Computed values

According to r2SCAN+rVV10, C$_2$H$_6$O$_6$Zn (P2$_1$/c) has a Zn 3d orbital occupancy per atom of 10, a centre of gravity of the occupied Zn 3d states with respect to the top of the valence band of -3.65 eV, a H 1s orbital occupancy per atom of 0.5, a centre of gravity of the occupied H 1s states with respect to the top of the valence band of -6.31 eV, a C 2p orbital occupancy per atom of 2.0 and a centre of gravity of the occupied C 2p states with respect to the top of the valence band of -6.01 eV.
According to r2SCAN, Zn$_3$Ir$_2$La$_3$ (Cmcm) has a Zn 3d orbital occupancy per atom of 9.9 and a DOS-weighted average of E − E$_F$ over occupied Zn 3d states of -7.26 eV.
At the r2SCAN level, Sr3CuGa3 (C2/m) shows a Cu 3d orbital occupancy per atom of 9.7, a DOS-weighted average of E − E$_F$ over occupied Cu 3d states of -3.11 eV, a Ga 4s orbital occupancy per atom of 1.5, a DOS-weighted average of E − E$_F$ over occupied Ga 4s states of -5.84 eV, a Ga 4p orbital occupancy per atom of 2.8 and a DOS-weighted average of E − E$_F$ over occupied Ga 4p states of -1.57 eV.
According to r2SCAN+rVV10, C$_{20}$H$_{13}$Cl$_2$N$_3$ (P$\bar{1}$) has a C 2p orbital occupancy per atom of 2.8, a centre of gravity of the occupied C 2p states with respect to the top of the valence band of -5.05 eV, a H 1s orbital occupancy per atom of 0.7, a centre of gravity of the occupied H 1s states with respect to the top of the valence band of -6.05 eV, a N 2p orbital occupancy per atom of 3.4 and a centre of gravity of the occupied N 2p states with respect to the top of the valence band of -4.55 eV.
According to r2SCAN+rVV10, La$_4$SbPSe$_2$ (P2/m) has a La 5d orbital occupancy per atom of 2.0, a La 4f orbital occupancy per atom of 0.2, a DOS-weighted average of E − E$_F$ over occupied La 4f states of -2.22 eV, a Sb 5s orbital occupancy per atom of 1.4, a DOS-weighted average of E − E$_F$ over occupied Sb 5s states of -9.23 eV and a Sb 5p orbital occupancy per atom of 3.6.
At the r2SCAN level, Np$_3$SrBa$_2$N$_8$ (R3m) shows a Ba 5p orbital occupancy per atom of 5.9, a centre of gravity of the occupied Ba 5p states with respect to the top of the valence band of -12.08 eV, a Np 6d orbital occupancy per atom of 2.0, a centre of gravity of the occupied Np 6d states with respect to the top of the valence band of -2.77 eV, a Np 5f orbital occupancy per atom of 3.8 and a centre of gravity of the occupied Np 5f states with respect to the top of the valence band of -1.17 eV.
At the r2SCAN level, Zn$_2$Pt$_2$MgY (P$\bar{3}$m1) shows an Y 4d orbital occupancy per atom of 2.2, a DOS-weighted average of E − E$_F$ over occupied Y 4d states of -2.69 eV, a Pt 5d orbital occupancy per atom of 9.3, a DOS-weighted average of E − E$_F$ over occupied Pt 5d states of -3.38 eV, a Zn 3d orbital occupancy per atom of 10 and a DOS-weighted average of E − E$_F$ over occupied Zn 3d states of -7.45 eV.
At the r2SCAN level, NaK$_4$F$_6$ (R$\bar{3}$c) shows a K 3p orbital occupancy per atom of 6.0, a DOS-weighted average of E − E$_F$ over occupied K 3p states of -9.69 eV, a F 2p orbital occupancy per atom of 5.7 and a DOS-weighted average of E − E$_F$ over occupied F 2p states of -0.83 eV.
At the r2SCAN level, InIr$_2$Ca$_2$ (C2/c) shows an Ir 5d orbital occupancy per atom of 8.4, a DOS-weighted average of E − E$_F$ over occupied Ir 5d states of -2.07 eV, an In 5s orbital occupancy per atom of 1.4, a DOS-weighted average of E − E$_F$ over occupied In 5s states of -5.73 eV, an In 5p orbital occupancy per atom of 2.4 and a DOS-weighted average of E − E$_F$ over occupied In 5p states of -2.55 eV.
At the r2SCAN level, TaScP (Pnma) shows a Sc 3d orbital occupancy per atom of 2.0, a DOS-weighted average of E − E$_F$ over occupied Sc 3d states of -1.84 eV, a Ta 5d orbital occupancy per atom of 4.2, a DOS-weighted average of E − E$_F$ over occupied Ta 5d states of -2.18 eV, a P 3p orbital occupancy per atom of 3.8 and a DOS-weighted average of E − E$_F$ over occupied P 3p states of -4.27 eV.
At the r2SCAN level, Ga$_2$ZnRhBa (P4/mmm) shows a Ga 4s orbital occupancy per atom of 1.4, a DOS-weighted average of E − E$_F$ over occupied Ga 4s states of -6.41 eV, a Ga 4p orbital occupancy per atom of 2.3 and a DOS-weighted average of E − E$_F$ over occupied Ga 4p states of -2.67 eV.
According to r2SCAN+U, MnCoYBaO$_5$ (Cm) has a Mn 3d orbital occupancy per atom of 5.0, a DOS-weighted average of E − E$_F$ over occupied Mn 3d states of -4.07 eV, an O 2p orbital occupancy per atom of 5.1 and a DOS-weighted average of E − E$_F$ over occupied O 2p states of -3.63 eV.
At the r2SCAN+U+rVV10 level, CoSnF6·6H2O (P-1) shows a Co 3d orbital occupancy per atom of 7.2, a centre of gravity of the occupied Co 3d states with respect to the top of the valence band of -1.96 eV, a Sn 5s orbital occupancy per atom of 0.5, a centre of gravity of the occupied Sn 5s states with respect to the top of the valence band of -8.31 eV, a Sn 5p orbital occupancy per atom of 0.7 and a centre of gravity of the occupied Sn 5p states with respect to the top of the valence band of -5.81 eV.
According to r2SCAN+rVV10, monoclinic AsIF8 (C2/c) has a F 2p orbital occupancy per atom of 5.5 and a centre of gravity of the occupied F 2p states with respect to the top of the valence band of -4.00 eV.
At the r2SCAN+rVV10 level, C$_6$H$_4$N$_2$O$_2$S (P2$_1$/c) shows a N 2p orbital occupancy per atom of 3.3, a centre of gravity of the occupied N 2p states with respect to the top of the valence band of -5.97 eV, a S 3p orbital occupancy per atom of 4.3 and a centre of gravity of the occupied S 3p states with respect to the top of the valence band of -1.91 eV.
At the r2SCAN+U level, NpIn$_2$PbBr$_8$ (P2/m) shows a Np 6d orbital occupancy per atom of 2.2, a Np 5f orbital occupancy per atom of 3.9, a centre of gravity of the occupied Np 5f states with respect to the top of the valence band of -2.27 eV, a Br 4p orbital occupancy per atom of 5.3 and a centre of gravity of the occupied Br 4p states with respect to the top of the valence band of -2.61 eV.